* MgV2O6 (C2/m), at 300 K: r2SCAN median mean free path of heat carriers 4.2 nm, median group velocity v_g of the heat carriers 3.1 km/s, τ_median of heat-conducting phonons 1.5 ps
* perovskite TmCoO3, at a temperature of 300 K: r2SCAN+U median mean free path of heat carriers 80 nm, median group velocity v_g of the heat carriers 3.1 km/s, τ_median of heat-conducting phonons 21 ps
* Cr1 O24 P6 Sb3 (R3), at a temperature of 300 K: r2SCAN+U median mean free path of heat carriers 14 nm, median group velocity v_g of the heat carriers 3.0 km/s, τ_median of heat-conducting phonons 3.6 ps
* LaAlTe2 (Pm), at 600 K: r2SCAN+rVV10 median mean free path of heat carriers 15 nm, median group velocity v_g of the heat carriers 2.1 km/s, τ_median of heat-conducting phonons 7.1 ps
* Er1 Na1 O2 (R-3m), at a temperature of 600 K: r2SCAN median mean free path of heat carriers 14 nm, median group velocity v_g of the heat carriers 3.1 km/s, τ_median of heat-conducting phonons 3.9 ps
* As2 O8 Pd3 (P-1), at a temperature of 600 K: r2SCAN median mean free path of heat carriers 29 nm, median group velocity v_g of the heat carriers 2.6 km/s, τ_median of heat-conducting phonons 9.2 ps
* O4 Se1 V1 (P2_1/c), at a temperature of 600 K: r2SCAN+U median mean free path of heat carriers 5.5 nm, median group velocity v_g of the heat carriers 3.2 km/s, τ_median of heat-conducting phonons 2.0 ps
* Na2 O8 S2 (P-1), at a temperature of 300 K: r2SCAN median mean free path of heat carriers 4.9 nm, median group velocity v_g of the heat carriers 2.6 km/s